La5BiSe4 (Immm, orthorhombic) by r2SCAN+rVV10 → ⟨ε2^inter⟩ (800–2500 nm) 6.8
ScCuAu4 (P4/mmm) by r2SCAN meta-GGA → ⟨ε2^inter⟩ (800–2500 nm) 28
MgFeRh4Al2 (P4/mmm) by r2SCAN meta-GGA → ⟨ε2^inter⟩ (800–2500 nm) 25
Gd2Ir2Be (Immm) by r2SCAN meta-GGA → ⟨ε2^inter⟩ (800–2500 nm) 28
YNiGa6 (P4/mmm, tetragonal) by r2SCAN meta-GGA → ⟨ε2^inter⟩ (800–2500 nm) 42
Y2AgIn2 (Amm2) by r2SCAN meta-GGA → ⟨ε2^inter⟩ (800–2500 nm) 27
Zr6CoSb2 (P-62m) by r2SCAN meta-GGA → ⟨ε2^inter⟩ (800–2500 nm) 34
SrLa2Te3 (Immm, orthorhombic) by r2SCAN+rVV10 → ⟨ε2^inter⟩ (800–2500 nm) 5.6
Ni7Si8 (P2/m, monoclinic) by r2SCAN meta-GGA → ⟨ε2^inter⟩ (800–2500 nm) 31
BaMg2Si (P4/nmm, tetragonal) by r2SCAN meta-GGA → ⟨ε2^inter⟩ (800–2500 nm) 14
AuSn3Te4 (R3m) by r2SCAN+rVV10 → ⟨ε2^inter⟩ (800–2500 nm) 21
La3Ga3Al2 (Cmcm, orthorhombic) by r2SCAN meta-GGA → ⟨ε2^inter⟩ (800–2500 nm) 33
La2Pd5Au12 (R-3m, rhombohedral) by r2SCAN meta-GGA → ⟨ε2^inter⟩ (800–2500 nm) 32
LaZr2Pt2 (I4/mmm, tetragonal) by r2SCAN meta-GGA → ⟨ε2^inter⟩ (800–2500 nm) 25
Hf2Pd3Pt3 (Pmmm, orthorhombic) by r2SCAN meta-GGA → ⟨ε2^inter⟩ (800–2500 nm) 7.0
Pd6Cu2Sn (C2/m, monoclinic) by r2SCAN meta-GGA → ⟨ε2^inter⟩ (800–2500 nm) 54
Ba2PdSi3 (Fmmm, orthorhombic) by r2SCAN meta-GGA → ⟨ε2^inter⟩ (800–2500 nm) 22
V3Cr2Fe (P4/mmm, tetragonal) by r2SCAN meta-GGA → ⟨ε2^inter⟩ (800–2500 nm) 33
La2TiIr4Ga3 (P-4m2, tetragonal) by r2SCAN meta-GGA → ⟨ε2^inter⟩ (800–2500 nm) 34